Computed values

formula	space group	functional	result
Rb<sub>3</sub>TeF	#221	r2SCAN+rVV10	minimum rubidium–fluorine bond distance d<sub>min</sub> 2.73 angstrom; minimum rubidium–tellurium bond distance d<sub>min</sub> 3.87 angstrom
AuMgBa<sub>2</sub>	#123	r2SCAN	minimum barium–gold bond distance d<sub>min</sub> 3.45 angstrom; minimum barium–magnesium bond distance d<sub>min</sub> 3.81 angstrom
Tl<sub>2</sub>CsIF<sub>2</sub>	#11	r2SCAN+rVV10	minimum thallium–fluorine bond distance d<sub>min</sub> 2.40 angstrom; minimum cesium–fluorine bond distance d<sub>min</sub> 2.90 angstrom; minimum thallium–iodine bond distance d<sub>min</sub> 3.34 angstrom
CrAg<sub>2</sub>F<sub>7</sub>	#15	r2SCAN+U	minimum chromium–fluorine bond distance d<sub>min</sub> 1.86 angstrom; minimum silver–fluorine bond distance d<sub>min</sub> 2.18 angstrom
Cr2ScNa3Te6	C2/m	r2SCAN+rVV10	minimum chromium–tellurium bond distance d<sub>min</sub> 2.78 angstrom; minimum scandium–tellurium bond distance d<sub>min</sub> 2.92 angstrom; minimum sodium–tellurium bond distance d<sub>min</sub> 3.11 angstrom
CaScIn4O8	R3m	r2SCAN	minimum scandium–oxygen bond distance d<sub>min</sub> 2.10 angstrom; minimum indium–oxygen bond distance d<sub>min</sub> 2.17 angstrom; minimum calcium–oxygen bond distance d<sub>min</sub> 2.23 angstrom
PdGeF<sub>6</sub>	#148	r2SCAN	minimum germanium–fluorine bond distance d<sub>min</sub> 1.80 angstrom; minimum palladium–fluorine bond distance d<sub>min</sub> 2.18 angstrom
PuSrKCl<sub>6</sub>	#163	r2SCAN+U	minimum plutonium–chlorine bond distance d<sub>min</sub> 2.74 angstrom; minimum strontium–chlorine bond distance d<sub>min</sub> 2.90 angstrom; minimum potassium–chlorine bond distance d<sub>min</sub> 3.17 angstrom
V<sub>2</sub>ULi<sub>2</sub>Se<sub>6</sub>	#12	r2SCAN	minimum vanadium–selenium bond distance d<sub>min</sub> 2.58 angstrom; minimum lithium–selenium bond distance d<sub>min</sub> 2.72 angstrom; minimum uranium–selenium bond distance d<sub>min</sub> 2.75 angstrom
CuPt<sub>5</sub>Y<sub>6</sub>	#71	r2SCAN	minimum yttrium–platinum bond distance d<sub>min</sub> 2.95 angstrom; minimum yttrium–copper bond distance d<sub>min</sub> 3.02 angstrom
BiCaBaI	#166	r2SCAN+rVV10	minimum calcium–bismuth bond distance d<sub>min</sub> 3.21 angstrom; minimum barium–iodine bond distance d<sub>min</sub> 3.42 angstrom
Na3AuCl6	P21/c	r2SCAN+rVV10	minimum gold–chlorine bond distance d<sub>min</sub> 2.30 angstrom; minimum sodium–chlorine bond distance d<sub>min</sub> 2.73 angstrom